Computed values

Q: What does r2SCAN give for Tb2O7Se2 (space group P42/ncm)?
A: The CV at 50 K is 41 J/(mol K), the CV at 100 K is 99 J/(mol K), the CV at 200 K is 173 J/(mol K), the CV at 298 K is 211 J/(mol K), the CV at 600 K is 254 J/(mol K) and the CV at 1000 K is 266 J/(mol K).

Q: What does r2SCAN+rVV10 give for BiSr4SbO (space group I4mm)?
A: The CV at 50 K is 82.6 J/(mol K), the CV at 100 K is 131.6 J/(mol K), the CV at 200 K is 159.6 J/(mol K), the CV at 298 K is 167.3 J/(mol K), the CV at 600 K is 172.9 J/(mol K) and the CV at 1000 K is 173.6 J/(mol K).

Q: What does r2SCAN give for SmZrF7 (space group P21)?
A: The CV at 50 K is 47.7 J/(mol K), the CV at 100 K is 107.1 J/(mol K), the CV at 200 K is 166.5 J/(mol K), the CV at 298 K is 191.7 J/(mol K), the CV at 600 K is 215.1 J/(mol K) and the CV at 1000 K is 221.4 J/(mol K).

Q: What does r2SCAN give for Ag5PS4Cl2 (space group Amm2)?
A: The CV at 50 K is 127 J/(mol K), the CV at 100 K is 196 J/(mol K), the CV at 200 K is 256 J/(mol K), the CV at 298 K is 276 J/(mol K), the CV at 600 K is 293 J/(mol K) and the CV at 1000 K is 296 J/(mol K).

Q: What does r2SCAN give for CuEr3GeS7 (space group P63)?
A: The CV at 50 K is 78 J/(mol K), the CV at 100 K is 163 J/(mol K), the CV at 200 K is 245 J/(mol K), the CV at 298 K is 271 J/(mol K), the CV at 600 K is 292 J/(mol K) and the CV at 1000 K is 296 J/(mol K).

Q: What does r2SCAN+U give for manganese tin oxide (Mn3SnO8) (space group P63mc)?
A: The CV at 50 K is 16 J/(mol K), the CV at 100 K is 56 J/(mol K), the CV at 200 K is 149 J/(mol K), the CV at 298 K is 209 J/(mol K), the CV at 600 K is 271 J/(mol K) and the CV at 1000 K is 288 J/(mol K).

Task: estimate the r2SCAN+U result for Co5SbO8 (space group C2/c).
Answer: CV at 50 K 31 J/(mol K), CV at 100 K 102 J/(mol K), CV at 200 K 213 J/(mol K), CV at 298 K 270 J/(mol K), CV at 600 K 326 J/(mol K) and CV at 1000 K 340 J/(mol K)

Task: estimate the r2SCAN result for orthorhombic CsClO4.
Answer: CV at 50 K 52.8 J/(mol K), CV at 100 K 69.0 J/(mol K), CV at 200 K 87.0 J/(mol K), CV at 298 K 102.6 J/(mol K), CV at 600 K 130.2 J/(mol K) and CV at 1000 K 141.6 J/(mol K)
Experiment gives it a heat capacity of 108.3 J/(mol K) (298 K).

Q: What does r2SCAN+U give for NiScF6 (space group R-3)?
A: The CV at 50 K is 27.2 J/(mol K), the CV at 100 K is 76.8 J/(mol K), the CV at 200 K is 138.4 J/(mol K), the CV at 298 K is 165.6 J/(mol K), the CV at 600 K is 189.6 J/(mol K) and the CV at 1000 K is 196.0 J/(mol K).

Q: What does r2SCAN+rVV10 give for MgPTe3 (space group C2/m)?
A: The CV at 50 K is 51.5 J/(mol K), the CV at 100 K is 83.0 J/(mol K), the CV at 200 K is 108.0 J/(mol K), the CV at 298 K is 116.0 J/(mol K), the CV at 600 K is 122.5 J/(mol K) and the CV at 1000 K is 124.0 J/(mol K).

Task: estimate the r2SCAN+U result for scandium titanium oxide (ScTi2O5) (space group Cc).
Answer: CV at 50 K 11.2 J/(mol K), CV at 100 K 47.2 J/(mol K), CV at 200 K 114.4 J/(mol K), CV at 298 K 150.4 J/(mol K), CV at 600 K 184.8 J/(mol K) and CV at 1000 K 193.6 J/(mol K)

Task: estimate the r2SCAN+rVV10 result for rubidium magnesium sulfide (Rb6MgS4) (space group P63mc).
Answer: CV at 50 K 128 J/(mol K), CV at 100 K 205 J/(mol K), CV at 200 K 251 J/(mol K), CV at 298 K 263 J/(mol K), CV at 600 K 272 J/(mol K) and CV at 1000 K 273 J/(mol K)